MoIrAl$_{3}$ [P$\bar{6}$2m, hexagonal]
functional: DFT-r2SCAN
net magnetic moment: 0.00 μB/formula unit

Tb$_{5}$O$_{4}$F$_{7}$ [Aem2, orthorhombic]
functional: DFT-r2SCAN
remark: 4f moments left out
total magnetization per formula unit: 0.00 μB

Y$_{4}$Si$_{3}$ [I$\bar{4}$3d, cubic]
functional: revTPSS
magnetic moment: 0.00 μB/formula unit

La$_{3}$Mg$_{7}$Ga$_{4}$ [C2/m, monoclinic]
functional: DFT-r2SCAN
magnetic moment per formula unit: 0.00 μB